First-principles data

Q: What does PBEsol give for tetragonal Sc2RhNi in P4/mmm, No. 123?
A: The density of states within about 0.2 eV of the Fermi level is 0.502 states/eV per atom, the mean Fermi velocity is 4.963 10⁵ m/s, the shear modulus (Hill average) is 51.86 GPa, the Young's modulus (Hill average) is 137.9 GPa, the elastic constant C11 is 202.2 GPa and the elastic constant C12 is 94.62 GPa.

Q: What does r²SCAN give for tetragonal Mn2Pt9Ag in P4/mmm, No. 123?
A: The volume is 15 Å³ per atom.